{"compound": "RbMgPuBr6", "space_group": "P-31c, No. 163", "method": "r2SCAN+rVV10", "saturation magnetization [T]": 0.18}
{"compound": "Rb2MgZn3F12", "space_group": "R-3m, No. 166", "method": "r²SCAN", "saturation magnetization [T]": 0.088, "degree of spin polarisation at the Fermi energy [%]": -100}
{"compound": "FePt4CuGa2", "space_group": "P4/mmm, No. 123", "method": "r²SCAN", "saturation magnetization [T]": 0.36, "degree of spin polarisation at the Fermi energy [%]": -24}
{"compound": "Tl2InPuBr6", "space_group": "P2_1/c, No. 14", "method": "r2SCAN+U", "saturation magnetization [T]": 0.16}
{"compound": "Nb3O8", "space_group": "Pmma, No. 51", "method": "r²SCAN", "saturation magnetization [T]": 0.079, "degree of spin polarisation at the Fermi energy [%]": -92}
{"compound": "Ba5Nb5O14", "space_group": "P2/m, No. 10", "method": "r²SCAN", "saturation magnetization [T]": 0.013, "degree of spin polarisation at the Fermi energy [%]": 2}
{"compound": "ScNb3Fe8", "space_group": "R3m, No. 160", "method": "r²SCAN", "saturation magnetization [T]": 1.13, "degree of spin polarisation at the Fermi energy [%]": 28}
{"compound": "CsTlUCl6", "space_group": "P-31c", "method": "r2SCAN+U", "saturation magnetization [T]": 0.071}
{"compound": "Sc2CoRh", "space_group": "P4/mmm, No. 123", "method": "r²SCAN", "saturation magnetization [T]": 0.059, "degree of spin polarisation at the Fermi energy [%]": 24}
{"compound": "Rh2VO6", "space_group": "P321, No. 150", "method": "r²SCAN", "saturation magnetization [T]": 0.13, "degree of spin polarisation at the Fermi energy [%]": -97}
{"compound": "CoAu2Sn4", "space_group": "C2/m, No. 12", "method": "r²SCAN", "saturation magnetization [T]": 0.053, "degree of spin polarisation at the Fermi energy [%]": -15}
{"compound": "MnPd7Bi2As2", "space_group": "I4/mmm, No. 139", "method": "r²SCAN", "saturation magnetization [T]": 0.22, "degree of spin polarisation at the Fermi energy [%]": 7}
{"compound": "Na3NpF8", "space_group": "I4/mmm, No. 139", "method": "r2SCAN+U", "saturation magnetization [T]": 0.15}
{"compound": "Cs2Ba2NpO6", "space_group": "C2/m", "method": "r2SCAN+U", "saturation magnetization [T]": 0.045}
{"compound": "Fe2CoPt5", "space_group": "Pbam, No. 55", "method": "r²SCAN", "saturation magnetization [T]": 1.10, "degree of spin polarisation at the Fermi energy [%]": -16}
{"compound": "CaLaFe2O6", "space_group": "P2_1/m, No. 11", "method": "r2SCAN+U", "saturation magnetization [T]": 0.40, "degree of spin polarisation at the Fermi energy [%]": 95}
{"compound": "Pa2Se4Cl", "space_group": "Ima2, No. 46", "method": "r2SCAN+rVV10", "saturation magnetization [T]": 0.059, "degree of spin polarisation at the Fermi energy [%]": 100}
{"compound": "CePuBr5", "space_group": "P2_1/m, No. 11", "method": "r2SCAN+rVV10", "saturation magnetization [T]": 0.37, "degree of spin polarisation at the Fermi energy [%]": 100}
{"compound": "V2MnNi9", "space_group": "P4/mmm, No. 123", "method": "r²SCAN", "saturation magnetization [T]": 0.46, "degree of spin polarisation at the Fermi energy [%]": 63}
{"compound": "VNi6Pt", "space_group": "P-6m2, No. 187", "method": "r²SCAN", "saturation magnetization [T]": 0.089, "degree of spin polarisation at the Fermi energy [%]": -58}
{"compound": "La14Co3Au6", "space_group": "P3m1, No. 156", "method": "r²SCAN", "saturation magnetization [T]": 0.004, "degree of spin polarisation at the Fermi energy [%]": -5}
{"compound": "discandium carbide", "space_group": "P-31m, No. 162", "method": "r²SCAN", "saturation magnetization [T]": 0.024, "degree of spin polarisation at the Fermi energy [%]": 11}
{"compound": "EuSc3(BO3)4", "space_group": "C2/c, No. 15", "method": "r²SCAN", "saturation magnetization [T]": 0.32}
{"compound": "neptunium trifluoride", "space_group": "P6_3/mmc, No. 194", "method": "r2SCAN+U", "saturation magnetization [T]": 0.86}